Within DFT-r2SCAN, Ba<sub>2</sub>O (P-3m1, trigonal) is found to have a unit-cell volume of 98.40 Å³ and a number of formula units Z of 1.
Within DFT-r2SCAN, BaCaCuGe<sub>2</sub>Si (Fmmm, orthorhombic) is found to have a cell volume of 1141 Å³, a number of atoms in the cell of 48 and a volume per atom of 23.78 Å³.
IrCoNi<sub>2</sub>Si<sub>4</sub> (Pm, monoclinic) was studied in DFT-PBE, where its unit-cell volume equals 102.4 Å³ and its number of formula units Z equals 1.
BiTaO<sub>4</sub> (P-1, triclinic) was studied in DFT-r2SCAN, where its unit cell volume equals 326.9 Å³ and its number of atoms in the cell equals 24.
Pb<sub>3</sub>BiNiNb<sub>3</sub>O<sub>13</sub> (P3<sub>1</sub>, trigonal) was studied in DFT-r2SCAN, where its conventional cell volume equals 892.7 Å³, its number of atoms in the cell equals 63 and its volume per atom equals 14.17 Å³.
Within DFT-PBE, Mn (Im-3m, cubic) (remark: not the ground state) is found to have a cell volume V (2 atoms) of 21.83 Å³.
ordered Mg<sub>0.5</sub>Hg<sub>0.5</sub>Se (I-42d, tetragonal) was studied in DFT-r2SCAN, where its unit-cell volume equals 445.1 Å³ and its number of atoms in the cell equals 16.
Within DFT-r2SCAN, Ta<sub>2</sub>MnFe<sub>3</sub> (P6<sub>3</sub>/mmc, hexagonal) is found to have a volume of the conventional unit cell (Z = 2) of 162.1 Å³.
Within r²SCAN+rVV10, AcSBr (R-3m, rhombohedral) is found to have a unit cell volume (hexagonal axes, Z = 6) of 568.3 Å³.
SrPtGe2 (R-3m) was studied in DFT-r2SCAN, where its cell volume V (hexagonal axes) equals 262.0 Å³, its number of atoms in the cell equals 12 and its volume per atom equals 21.84 Å³.
CuCd<sub>2</sub>InS<sub>4</sub> (I-42m, tetragonal) was studied in DFT-r2SCAN, where its volume of the unit cell (16 atoms) equals 371.5 Å³.
SiS<sub>2</sub>F<sub>5</sub> (C2/m, monoclinic) was studied in DFT (LDA) (remark: doubtful: it relaxed to a cell whose proportions differ from the given one's by over 8%), where its unit cell volume (16 atoms) equals 213.8 Å³.
C<sub>4</sub>H<sub>4</sub>N<sub>2</sub>O<sub>3</sub> (P-1, triclinic) was studied in rVV10, where its volume of the unit cell (Z = 2) equals 231.3 Å³.
ScMn5Sn2C2 (I4/mmm) was studied in DFT-PBE, where its unit-cell volume equals 284.5 Å³ and its number of formula units Z equals 2.
Within DFT (LDA), NbGe (P6<sub>3</sub>/mmc, hexagonal) is found to have a cell volume V of 69.26 Å³ and a number of formula units Z of 2.
Within DFT-PBE, TiB (Pnma) is found to have a cell volume (8 atoms) of 85.28 Å³ and a volume per atom of 10.66 Å³.